First-principles data

formula; space group; theory; result
monoclinic C14H21NO; P21, #4; r2SCAN+rVV10; "average Bader charge of C 0.15 e; average Bader charge of H 0.01 e; average Bader charge of O -1.21 e; average Bader charge of N -1.06 e"
monoclinic SrPdZrS3 (strontium palladium zirconium sulfide); P21/m, #11; r²SCAN; "average Bader charge of Sr 1.52 e; average Bader charge of Pd -0.12 e; average Bader charge of Zr 2.07 e; average Bader charge of S -1.16 e"
Sb6O5F8; P1; r2SCAN+rVV10; "average Bader charge of Sb 2.09 e; average Bader charge of O -1.29 e; average Bader charge of F -0.76 e"
tetragonal intermetallic Ca8In; I4/mmm, #139; r²SCAN; "average Bader charge of Ca 0.36 e; average Bader charge of In -2.91 e"
tetragonal intermetallic TiNi9Ga2; P4/mmm, #123; r²SCAN; "average Bader charge of Ti 1.45 e; average Bader charge of Ni -0.26 e; average Bader charge of Ga 0.45 e"
trigonal TiTa3Ge2C2; P3m1, #156; r²SCAN; "average Bader charge of Ti 1.53 e; average Bader charge of Ta 1.48 e; average Bader charge of Ge -0.98 e; average Bader charge of C -2.01 e"
monoclinic Zn3Mo2O9 (zinc molybdenum oxide); P21/m, #11; r²SCAN; "average Bader charge of Zn 1.42 e; average Bader charge of Mo 2.74 e; average Bader charge of O -1.08 e"
RhPd3Pt8; P1; r²SCAN; "average Bader charge of Rh 0.27 e; average Bader charge of Pd 0.13 e; average Bader charge of Pt -0.08 e"